Simulation summary

Cs3SO4F [P-43m, no. 215] was studied in DFT-HSE06, where its lattice constant a equals 5.967 Å, its density equals 4.015 g/cm³ and its mean distance to the nearest neighbour equals 2.145 Å.